First-principles data

When Ruddlesden-Popper Sr4Fe3O10 is calculated with r²SCAN+U, the conventional cell volume is 412.8 Å³ and the number of formula units Z is 2. We ran r2SCAN meta-GGA on chalcopyrite ZnGeAs2 (space group I-42d) and found that its conventional cell volume is 361.0 Å³ and its number of atoms in the cell is 16. We ran r2SCAN meta-GGA on LaNbO4 (space group I41/a) and found that its conventional cell volume (Z = 4) is 339.8 Å³. When monoclinic Cs2Li3I5 (space group #12) is calculated with HSE06 hybrid DFT, the conventional cell volume (20 atoms) is 796.8 Å³. When Nb6Pt7 (space group R-3m) is calculated with HSE06 hybrid DFT, the conventional cell volume (hexagonal axes, Z = 3) is 641.6 Å³. We ran DFT (PBEsol) on rhombohedral Li2SnWS6 (space group #146) and found that its conventional cell volume (hexagonal axes, 30 atoms) is 633.0 Å³ and its volume per atom is 21.10 Å³. We ran HSE06+D3 on trigonal Hf2TiS2Se4 (space group #156) and found that its conventional cell volume (Z = 1) is 212.3 Å³. We ran r²SCAN0 on orthorhombic barium zinc fluoride (space group #36) and found that its conventional cell volume is 351.6 Å³, its number of atoms in the cell is 24 and its volume per atom is 14.65 Å³. When rhombohedral Mg2CdCuS4 (space group #160) is calculated with HSE06 hybrid DFT, the conventional cell volume (hexagonal axes, 24 atoms) is 420.9 Å³. We ran HSE03 on monoclinic Hf2TiNbN4 (space group #10) and found that its conventional cell volume (8 atoms) is 86.41 Å³ and its volume per atom is 10.80 Å³. We ran r2SCAN meta-GGA on trigonal PbSn2SSe2 (space group #164) and found that its conventional cell volume (6 atoms) is 162.1 Å³ and its volume per atom is 27.02 Å³. When rhombohedral (NF3)(CF4) (space group #160) is calculated with HSE06+D3, the conventional cell volume (hexagonal axes, Z = 3) is 457.9 Å³.